First-principles data

compound; symmetry; method; result
AlLaO3; Imma, no. 74; HSE06; "conventional cell volume 216.6 Å³; number of atoms in the cell 20; volume per atom 10.83 Å³"
ordered PbSe0.5Te0.5; R-3m, no. 166; LDA; conventional cell volume (hexagonal axes, 12 atoms) 356.8 Å³
Sr2SbSnP; P21/m, no. 11; HSE06; unit cell volume (10 atoms) 335.8 Å³
Ni6SiAs; P4/mmm, no. 123; TM; volume of the unit cell (Z = 1) 85.44 Å³